DFT results

antifluorite magnesium plumbide | DFT-PBEsol | unit-cell volume (Z = 4): 318.8 Å³
Cd2Y (P6/mmm, no. 191) | PET-OMAD-S (machine-learned potential) | unit-cell volume (Z = 1): 70.10 Å³ | volume per atom: 23.37 Å³
La12Ru36Si23C (P-6m2) | DFT-PBEsol | unit-cell volume: 1165 Å³ | number of formula units Z: 1
Al2PtRh (P4/mmm, no. 123) | DFT-PBEsol | unit-cell volume (4 atoms): 54.96 Å³
Ir2PrGe2 (P4/nmm, no. 129) | MACE-MPA-0 (machine-learned potential) | unit-cell volume: 188.2 Å³ | number of formula units Z: 2 | volume per atom: 18.82 Å³
Nb5Ge3 (I4/mcm) | DFT-HSE06 | unit-cell volume: 530.9 Å³ | number of atoms in the cell: 32
Cu2Sr3BaAs2O2 (Pm, no. 6) | DFT-PBEsol | unit-cell volume (10 atoms): 214.1 Å³ | volume per atom: 21.41 Å³
AuCu II | DFT-r2SCAN | unit-cell volume (40 atoms): 581.2 Å³ | volume per atom: 14.53 Å³
Ni3GeSe4 (Amm2) | PET-OMat-S (machine-learned potential) | unit-cell volume: 327.0 Å³ | number of formula units Z: 2
Li3Mg2Bi2 (C2/m) | PET-MAD-S 1.6 (machine-learned potential) | unit-cell volume: 329.2 Å³ | number of atoms in the cell: 14
Zr4RuOs3 (I4/mmm) | DFT-r2SCAN | unit-cell volume (16 atoms): 279.7 Å³
ordered Hf0.5Zr0.5O2 (P-421m, no. 113) | PET-OMat-S+D3(BJ) (machine-learned potential) | unit-cell volume (12 atoms): 152.5 Å³